{"formula": "lanthanum oxytelluride (La2O2Te)", "sg": "I4/mmm", "case": "temperature: 300, carriers: holes, doping: 19", "xc": "r2SCAN meta-GGA", "AMSET hole mobility along the second-best axis at room temperature [cm² V⁻¹ s⁻¹]": 31, "POP share of the total hole scattering rate at room temperature (pure crystal) [%]": 94, "AMSET-calculated mobility at room temperature for a hole concentration of 10¹⁹ cm⁻³ [cm² V⁻¹ s⁻¹]": 34, "AMSET-predicted p-type electrical conductivity at a carrier density of 10¹⁹ cm⁻³ and T = 300 K [S/cm]": 55, "maximum p-type thermoelectric figure of merit at room temperature (assumed κL)": 0.18, "deformation potential constant for holes [eV]": 5.3}